Simulation summary

At the DFT-r2SCAN level, Fe2NiB2 in P4/mbm shows a ΔEf of -0.2 eV atom⁻¹.
At the DFT-HSE06 level, tetragonal Ba2PtAgN in #123 shows a lowest zone-center optical phonon frequency (negative if imaginary) of 39.06 1/cm.